Computed values

According to DFT (PBEsol), HfTi3N4 (P-6m2) has a volume of the unit cell of 78.74 Å³ and a number of formula units Z of 1.
At the r2SCAN meta-GGA level, SnAl$_{6}$Ga$_{4}$ (Immm) shows a volume of the unit cell of 392.5 Å³ and a number of formula units Z of 2.
At the r2SCAN meta-GGA level, zirconium carbosulfide MAX phase (P6$_{3}$/mmc) shows a cell volume of 124.1 Å³ and a number of formula units Z of 2.
According to optB88-vdW, ZnCu$_{2}$Au (P4/mmm) has a volume of the unit cell of 56.27 Å³ and a number of atoms in the cell of 4.
According to SevenNet-l3i5 (machine-learned potential), In$_{4}$AuAg$_{5}$Sb$_{4}$ (P$\bar{1}$) (remark: doubtful: the cells may differ in a second way, such as a distortion that only some of them made, so their differences needn't come from the stated change) has a volume of the unit cell (Z = 1) of 348.4 Å³.
According to r2SCAN meta-GGA, Hf2PtPd (Amm2) has a conventional cell volume (8 atoms) of 148.5 Å³.
At the r2SCAN meta-GGA level, SrCdCr2O8 (I-4m2) shows a cell volume V of 340.7 Å³ and a number of formula units Z of 2.
According to MACE-MPA-0 (machine-learned potential), Mo$_{2}$NbTiN$_{4}$ (Cm) has a unit cell volume (16 atoms) of 167.5 Å³ and a volume per atom of 10.47 Å³.
According to PET-OMAD-S (machine-learned potential), Sn$_{3}$Au (Fm$\bar{3}$m) has a volume of the unit cell of 379.2 Å³, a number of formula units Z of 4 and a volume per atom of 23.70 Å³.
At the HSE06 hybrid DFT level, HgCd$_{2}$S$_{2}$Te (I$\bar{4}$m2) shows a unit cell volume (Z = 2) of 344.1 Å³.
At the DFT-LDA level, CGe2Si5 (Pmm2) shows a unit cell volume of 140.6 Å³, a number of atoms in the cell of 8 and a volume per atom of 17.58 Å³.
According to DFT (PBEsol), L10 NiPd (P4/mmm) has a unit cell volume of 25.23 Å³ and a number of atoms in the cell of 2.